PBE+U gives Ni3Ga4O6F6 (I-43m, cubic) (remark: another spin order may be lower) a magnetic moment of 1.99 μB/formula unit.

DFT (r2SCAN) gives Th3Ge2 (P4/mbm, tetragonal) a magnetic moment of 0.00 μB/formula unit.